When holes in Cu2In2Se3S (space group C2) is calculated with r2SCAN + SOC (remark: The undoped crystal's own electrons and holes change the coefficient by 10 μV/K or more up to 10¹⁸ per cm³ at 300 K, up to 10¹⁹ at 600 K and up to 10²⁰ at 900 K, and the second set's often at heavier doping and lower temperature too. Those values, of which some even have their sign reversed, hang on the gap, and on giving electrons and holes the same relaxation time. r2SCAN usually makes a gap too narrow. HSE06 gives these bands a gap of 0.85 eV), the thermoelectric power (TEP) at 600 K with doping of 1e+18 per cubic centimetre is -87 μV K⁻¹, the thermoelectric power (TEP) at 600 K with doping of 1e+19 per cubic centimetre is 133 μV K⁻¹, the thermoelectric power (TEP) at 600 K with doping of 1e+20 per cubic centimetre is 287 μV K⁻¹ and the thermoelectric power (TEP) at 600 K with doping of 1e+21 per cubic centimetre is 127 μV K⁻¹.

We ran revTPSS on HfCu4Zn (space group #216) and found that its N(E) within ~0.2 eV of EF is 0.192 states/eV per atom.

When C24H34N2O10 (space group #2) is calculated with r2SCAN+rVV10, the a-axis hole mass mh,a is 5.0 mₑ.

When Mg2Cu2Ga3 (space group #12) is calculated with r2SCAN meta-GGA, the absorption cross section per particle volume (C_abs/V) for a small sphere immersed in water, 400 to 700 nm is 11 μm²/μm³ and the absorption cross section per particle volume (C_abs/V) for a small sphere immersed in water, 700 to 1350 nm is 3.5 μm²/μm³.

We ran MACE-MPA-0 (machine-learned potential) on RuAg4 (space group #166) (remark: without LO-TO splitting) and found that its maximum zone-center phonon frequency (no LO-TO splitting) is 153 cm⁻¹.

When Rh6Zn5In (space group #71) is calculated with r2SCAN meta-GGA, the interband part of Im ε(ω) at a photon energy of 3 eV is 11 and the interband part of Im ε(ω) at a photon energy of 5 eV is 4.0.

When Li2CaI4 (space group #65) is calculated with DFT (PBEsol), the computed VBM–CBM gap is 3.60 eV.

We ran HSE06 hybrid DFT on Na5SbS4Cl2 (space group #38) and found that its computed minimum vertical gap between the valence and conduction bands is 3.49 eV, its computed band gap with SOC is 3.36 eV and its computed lowest direct bandgap including spin-orbit interaction is 3.50 eV.

We ran r2SCAN meta-GGA on ScNi3Ga2 (space group P63/mmc) and found that its total e–ph coupling constant is 0.22, its share of the total EPC constant due to the three lowest-frequency phonon branches is 19 %, its critical temperature for superconductivity is 0.00 K, its anisotropic superconducting transition temperature is 0.00 K, its γ (with electron-phonon mass enhancement) is 8.3 mJ/(K² mol of formula units) and its DOS at EF summed over both spin channels is 0.48 per eV per atom.

When huntite-type LaFe3(BO3)4 is calculated with r2SCAN+U, the average on-site IFC (La) is 190 N/m, the average on-site IFC (Fe) is 248 N/m, the average on-site IFC (B) is 599 N/m and the average on-site IFC (O) is 325 N/m.

We ran r2SCAN meta-GGA on ZnSc2O4 (space group Fd-3m) (at 300 K) and found that its median mean free path of heat carriers is 95 nm, its median velocity of the phonons responsible for heat conduction is 3.9 km/s and its median lifetime of heat-carrying phonons is 23 ps.

We ran r2SCAN+rVV10 on DySbTe3 (space group #160) and found that its shear modulus is 21 GPa and its elastic modulus is 51 GPa.